r2SCAN predicts that Sn2Pt (Pnnm) has a bare Drude plasma energy of 6.19 eV, a lowest bare plasma energy over all polarisations of 5.83 eV, a lowest bulk plasmon energy of 14.31 eV, a solar absorptance of an opaque sample of 37 %, a luminous transmittance of a 10 nm thick film of 30 % and a bandwidth of hyperbolic dispersion of 0.00 eV. PET-MAD-S 1.6 (machine-learned potential) gives YInN2 (Pmn21) a minimum optical phonon frequency ω_min at the Γ point (imaginary modes negative) of 88.55 cm^-1. r²SCAN+rVV10 gives rock-salt YP a magnetic moment of 0.0 Bohr magnetons per atom. r²SCAN with HSE06 band edges gives an interstitial H atom (H_i) in ScCuSrSe3 (P2_1/m) (under the most favorable growth conditions for the defect) a formation energy (charge +1, Fermi level at VBM) of 1.28 eV, a formation energy (charge 0, Fermi level at VBM) of 2.39 eV and a formation energy (charge -1, Fermi level at VBM) of 3.15 eV.